DFT results

[PET-OMat-S+D3(BJ) (machine-learned potential)] COS (space group R3m): volume of the unit cell (hexagonal axes) = 191.1 Å³, number of atoms in the cell = 9
[GGA-PBEsol] Ba2AlGaSn2H2 (space group P3m1): volume of the unit cell (16 atoms) = 372.0 Å³, volume per atom = 23.25 Å³
[r²SCAN] Zr3PtB3 (space group Amm2): volume of the unit cell (Z = 4) = 378.6 Å³
[r²SCAN+rVV10] TlCuTeSe3 (space group Cmcm): volume of the unit cell = 587.3 Å³, number of formula units Z = 4, volume per atom = 24.47 Å³
[r²SCAN] BiAlO3 (space group Pcca): volume of the unit cell = 267.0 Å³, number of formula units Z = 4
[GGA-PBEsol] Li2Ba2ZrSe4S (space group Cm): volume of the unit cell (Z = 2) = 498.4 Å³
[r²SCAN+rVV10] Cs3OI (space group P63/mmc): volume of the unit cell (Z = 2) = 389.0 Å³
[mBEEF] BaSrCaFeS6 (space group F-43m): volume of the unit cell (40 atoms) = 962.1 Å³, volume per atom = 24.05 Å³
[r²SCAN] CsNbTeO6 (space group Ima2): volume of the unit cell = 553.7 Å³, number of atoms in the cell = 36
[GGA-PBEsol] Zr3Mo2WN6 (space group P3m1): volume of the unit cell (Z = 1) = 130.5 Å³
[PET-OMAD-S (machine-learned potential)] TiVMoN3 (space group P3m1): volume of the unit cell (6 atoms) = 55.05 Å³, volume per atom = 9.175 Å³
[PET-OMat-S (machine-learned potential)] W5Si3 (space group I4/mcm): volume of the unit cell (32 atoms) = 466.7 Å³, volume per atom = 14.58 Å³
[r²SCAN+rVV10] BaZnH (space group Cmcm): volume of the unit cell = 303.0 Å³, number of formula units Z = 4, volume per atom = 25.25 Å³
[HSE06] beta-SnTe: volume of the unit cell (8 atoms) = 261.2 Å³
[r²SCAN] Pd8Au2Al (space group C2/m): volume of the unit cell (Z = 2) = 334.8 Å³, volume per atom = 15.22 Å³
[PBE+U] Rb4Cu3CoF12 (space group Amm2): volume of the unit cell (Z = 2) = 576.0 Å³
[r²SCAN] Cs3PO4 (space group P21/m): volume of the unit cell (Z = 2) = 350.2 Å³
[GGA-PBEsol] Al5P4As (space group I-4m2): volume of the unit cell = 418.3 Å³, number of atoms in the cell = 20, volume per atom = 20.91 Å³
[MACE-MPA-0 (machine-learned potential)] ZnAl2Se4 (space group I-42m): volume of the unit cell = 345.6 Å³, number of atoms in the cell = 14
[SevenNet-l3i5 (machine-learned potential)] NaAlSiO4 (space group I-4): volume of the unit cell = 193.2 Å³, number of formula units Z = 2
[PBEsol+D3(BJ)] RbICl2 (space group P63/mmc): volume of the unit cell (Z = 2) = 340.5 Å³
[GGA-PBE] YScO3 (space group R32): volume of the unit cell (hexagonal axes) = 398.8 Å³, number of formula units Z = 6
[GGA-PBE] GaN (space group R-3m): volume of the unit cell (hexagonal axes, Z = 6) = 150.4 Å³
[MACE-MPA-0 (machine-learned potential)] Ti2MoAl (space group P4/mmm): volume of the unit cell (4 atoms) = 65.28 Å³
[r²SCAN+rVV10] B3ON2F (space group P1): volume of the unit cell = 137.5 Å³, number of formula units Z = 2
[GGA-PBEsol] TiCuAl3 (space group I4mm): volume of the unit cell = 147.2 Å³, number of atoms in the cell = 10, volume per atom = 14.72 Å³
[HSE06] RbClO3 (space group R3m): volume of the unit cell (hexagonal axes) = 281.4 Å³, number of atoms in the cell = 15
[optB86b-vdW] ε-Fe2N-type W2C: volume of the unit cell = 112.7 Å³, number of formula units Z = 3, volume per atom = 12.53 Å³
[r²SCAN+D3(BJ)] NbNBr (space group Pmn21): volume of the unit cell = 127.9 Å³, number of formula units Z = 2
[r²SCAN] MgAgScTe3 (space group Cm): volume of the unit cell (12 atoms) = 408.5 Å³
[HSE06] Li2Ga2O(BO3)2 (space group C2/c): volume of the unit cell (Z = 4) = 626.6 Å³
[r²SCAN+rVV10] Ba2LuAlSe5 (space group P-1): volume of the unit cell (18 atoms) = 516.2 Å³